DFT results

[DFT-r2SCAN] VAlGe [P4/nmm, tetragonal]: mean Bader charge (V) = 0.58 e, mean Bader charge (Al) = 1.31 e, mean Bader charge (Ge) = -1.89 e
[DFT-r2SCAN] Pr2BiO2 [I4/mmm, tetragonal]: mean Bader charge (Pr) = 2.02 e, mean Bader charge (Bi) = -1.23 e, mean Bader charge (O) = -1.40 e
[DFT-r2SCAN] SrScGa [P4/nmm, tetragonal]: mean Bader charge (Sr) = 0.86 e, mean Bader charge (Sc) = 1.24 e, mean Bader charge (Ga) = -2.09 e
[r²SCAN+rVV10] K2CaGeCl6 [R3, rhombohedral]: mean Bader charge (K) = 0.88 e, mean Bader charge (Ca) = 1.58 e, mean Bader charge (Ge) = 1.22 e, mean Bader charge (Cl) = -0.76 e
[DFT-r2SCAN] Sr2LaRh [R3m]: mean Bader charge (Sr) = 0.52 e, mean Bader charge (La) = 0.86 e, mean Bader charge (Rh) = -1.86 e
[DFT-r2SCAN] La2ScInO [P4/mmm, tetragonal]: mean Bader charge (La) = 1.11 e, mean Bader charge (Sc) = 1.10 e, mean Bader charge (In) = -1.81 e, mean Bader charge (O) = -1.52 e
[r²SCAN+rVV10] Cs2AgHgCl5 [Cmc21, orthorhombic]: mean Bader charge (Cs) = 0.86 e, mean Bader charge (Ag) = 0.56 e, mean Bader charge (Hg) = 0.94 e, mean Bader charge (Cl) = -0.64 e
[DFT-r2SCAN] Ca2Cu2Sn3 [C2/m]: mean Bader charge (Ca) = 1.35 e, mean Bader charge (Cu) = -0.59 e, mean Bader charge (Sn) = -0.51 e